DFT results

rVV10 predicts that Nb2MoSe4Te2 in P3m1 has a conventional cell volume of 222.9 Å³, a number of atoms in the cell of 9 and a volume per atom of 24.77 Å³.
SevenNet-l3i5 (machine-learned potential) predicts that O3Pt3S in R-3c, No. 167 has a unit cell volume (hexagonal axes, Z = 6) of 599.3 Å³.